At the r2SCAN+rVV10 level, cubic Cs2ZrCl6 [Fm-3m] shows a √⟨u²⟩ per Cartesian component for Cs at 298 K of 0.162 Å, a √⟨u²⟩ per Cartesian component for Zr at 298 K of 0.136 Å and a √⟨u²⟩ per Cartesian component for Cl at 298 K of 0.163 Å.
At the LDA level, NdOs2Al2B [P4/mmm] shows a magnetization M of 0.55 μB per atom.